First-principles data

Task: estimate the DFT (r2SCAN) result for InSiO3 in P-31m.
Answer: shear modulus 56 GPa and Young's modulus 147 GPa